| Compound | Space group | Functional | Result | expt. |
|---|---|---|---|---|
| tetragonal Cu2MgSiSe4 | I-4, tetragonal | hybrid DFT (HSE06) | net magnetic moment μ 0.00 μB/atom | - |
| trigonal BiSI | P3m1, trigonal | r2SCAN+D4 | volumetric mass density 6.14 g/cm3; E_hull (compound itself excluded from the hull) 41 meV per atom | BiSI (paraelectric phase I, Pnma): density 6.6 g/cm³ |